First-principles data

## PdHf₃ (space group P4/mmm, no. 123)
PBEsol results
phonon-limited resistivity at 300 K: 36 μΩ cm

## Al₃Cu₂Ir (space group Cmmm, no. 65)
r2SCAN results
phonon-limited resistivity at 300 K: 11 μΩ cm

## HfNi₂Sb (space group P6₃/mmc, no. 194)
PBEsol + SOC results
phonon-limited resistivity at 300 K: 48 μΩ cm

## ScPdSi (space group P-62m)
PBEsol results
phonon-limited resistivity at 300 K: 35 μΩ cm

## Ir₂Hf₂La (space group I4/mmm, no. 139)
r2SCAN results
phonon-limited resistivity at 300 K: 42 μΩ cm

## AlPtHf (space group P6̄2m, no. 189)
PBEsol + SOC results
phonon-limited resistivity at 300 K: 98 μΩ cm

## SnCoRh₂ (space group I4/mmm, no. 139)
PBEsol results
phonon-limited resistivity at 300 K: 10 μΩ cm

## Cu3Al5 (space group P2/m)
r2SCAN results
phonon-limited resistivity at 300 K: 6 μΩ cm

## ScTi3N4 (space group Cmmm)
PBEsol results
phonon-limited resistivity at 300 K: 18 μΩ cm

## Cu₂ScMg (space group P4/mmm, no. 123)
PBEsol results
phonon-limited resistivity at 300 K: 12 μΩ cm

## L21 InPd₂Sc
r2SCAN results
phonon-limited resistivity at 300 K: 17 μΩ cm

## TaSc₄N₅ (space group Immm, no. 71)
r2SCAN results
phonon-limited resistivity at 300 K: 46 μΩ cm